Computed values

[PET-OMat-S (machine-learned potential)] Fe1 Mn4 Rh7 Si4 [P-43m, cubic]: unit cell volume (16 atoms) = 209.1 Å³
[LDA] O6 Si2 Ti1 [C222, orthorhombic]: unit cell volume (18 atoms) = 274.4 Å³, volume per atom = 15.24 Å³
[PBE+U] Co2 In1 O6 V1 [Cmcm, orthorhombic]: unit cell volume = 564.0 Å³, number of atoms in the cell = 40
[rSCAN] In2 Mn1 V1 [F-43m, cubic]: unit cell volume = 315.6 Å³, number of atoms in the cell = 16, volume per atom = 19.72 Å³
[r²SCAN] C1 In1 Nb1 S1 [R3m, rhombohedral]: unit cell volume (hexagonal axes, 12 atoms) = 219.4 Å³
[r²SCAN] Si4 Sn1 [Imm2, orthorhombic]: unit cell volume = 452.6 Å³, number of formula units Z = 4
[r²SCAN] Fe1 Ir1 Rh2 [I-4m2, tetragonal]: unit cell volume (Z = 2) = 108.3 Å³
[PET-MAD-S 1.6 (machine-learned potential)] Hf1 N3 Ti1 Zr1 [Imm2, orthorhombic]: unit cell volume = 134.2 Å³, number of formula units Z = 2